With r²SCAN, we obtain for Y6PuO12 (R-3) a magnetic moment of 0.11 μB/atom.

Calculations on NbGaGe (Cmcm) with r²SCAN yield a mean interband ε2 from 800 to 2500 nm of 19.

With r²SCAN, we obtain for Nb2RhTe4 (C2/m) a formation energy of -0.49 eV/atom.

Calculations on NaLiTl2Cl8 (I-4) with r2SCAN+rVV10 yield a hole mass (in the ab plane) of 3.3 m_e and a hole mass (along c) of 22 m_e.

With HSE06+D3(BJ), we obtain for Sn3SeS5 (R3) (uniaxial strain ∥ [11-20]: -0.75%) a lowest optical phonon at the zone centre (negative if imaginary) of 72.52 cm⁻¹.

With r2SCAN+U, we obtain for K(UO2)2(C2O4)2(OH)·2H2O (P2_1/m) a magnetic moment of 0.00 μB/atom.

Calculations on Nb2Se(100) (C2/m) grown on VFeSb(110) (F-43m) with r2SCAN+rVV10 yield a shortest distance across of 2.35 Å and an interface dipole of -0.0695 eV.

Calculations on Ti2AuZn (Pmmm) with r²SCAN yield a width of hyperbolic range of 0.00 eV and a mean interband ε2 from 800 to 2500 nm of 33.